First-principles data

We ran r2SCAN on orthorhombic CrTiB₄ (space group Immm, orthorhombic) and found that its total magnetic moment per formula unit is 1.84 μB.

We ran r2SCAN on tetragonal BaC₄O₄ (space group I4/mcm, tetragonal) and found that its total magnetic moment per formula unit is 0.00 μB.

When tetragonal GaNaSi (space group P4/nmm, tetragonal) is calculated with r2SCAN, the total magnetic moment per formula unit is 0.00 μB.

When orthorhombic NiWB (space group Pnma, orthorhombic) is calculated with r2SCAN, the total magnetic moment per formula unit is 0.00 μB.

When rhombohedral Bi₄In₄CdS (space group R3m, rhombohedral) is calculated with r2SCAN+rVV10, the total magnetic moment per formula unit is 0.00 μB.

When orthorhombic RhErGe (space group Pnma, orthorhombic) is calculated with r2SCAN (remark: 4f moments left out), the total magnetic moment per formula unit is 0.00 μB.

When PtNi3 (space group Cmmm) is calculated with SCAN, the total magnetic moment per formula unit is 2.94 μB.

We ran r2SCAN+rVV10 on EuZn2P2 (space group P-3m1) and found that its total magnetic moment per formula unit is 7.0 μB.

When tetragonal Mg₆SbPN₂ (space group I4̄2m, tetragonal) is calculated with r2SCAN, the total magnetic moment per formula unit is 0.00 μB.

When Fe2CoNi (space group P4/mmm) is calculated with r2SCAN, the total magnetic moment per formula unit is 8.44 μB.

We ran r2SCAN on rhombohedral FeV₃Nb₂ (space group R3̄m, rhombohedral) and found that its total magnetic moment per formula unit is 0.00 μB.

When hexagonal Co₁₂V₂P₇ (space group P6̄, hexagonal) is calculated with r2SCAN, the total magnetic moment per formula unit is 13.10 μB.

We ran r2SCAN on tetragonal NiKO₂ (space group I4̄2d, tetragonal) and found that its total magnetic moment per formula unit is 1.0 μB.

We ran r2SCAN on tetragonal Rb₃Ge₄ (space group P4̄, tetragonal) and found that its total magnetic moment per formula unit is 0.25 μB.

We ran r2SCAN on NaInSe2 (space group R-3m) and found that its total magnetic moment per formula unit is 0.00 μB.

When monoclinic ZrMnRbF₇ (space group C2/m, monoclinic) is calculated with r2SCAN+U+rVV10 (remark: the magnetic order is undecided), the total magnetic moment per formula unit is 0.00 μB.

When Fe3Al (space group Fm-3m) is calculated with RPBE, the total magnetic moment per formula unit is 6.26 μB.

When triclinic La₂PbTeO₈ (space group P1̄, triclinic) is calculated with r2SCAN, the total magnetic moment per formula unit is 0.00 μB.

We ran r2SCAN on tetragonal Co₂Cu₈K₃S₈ (space group I4/mmm, tetragonal) (remark: the magnetic order is undecided) and found that its total magnetic moment per formula unit is 5.03 μB.

When rhombohedral Bi₂Sn (space group R3m, rhombohedral) is calculated with r2SCAN, the total magnetic moment per formula unit is 0.00 μB.

When tetragonal Pt₂MnTa (space group I4/mmm, tetragonal) is calculated with r2SCAN (remark: other calculations of this phase find no net moment), the total magnetic moment per formula unit is 3.04 μB.

We ran r2SCAN+rVV10 on monoclinic TiZrTe₃ (space group P2₁/m, monoclinic) (remark: the magnetic order is undecided) and found that its total magnetic moment per formula unit is 0.00 μB.

We ran r2SCAN on LaPt2Si2 (space group P4/nmm) and found that its total magnetic moment per formula unit is 0.00 μB.

When tetragonal TiAlAcSrO₆ (space group P4₂/mmc, tetragonal) is calculated with r2SCAN, the total magnetic moment per formula unit is 0.00 μB.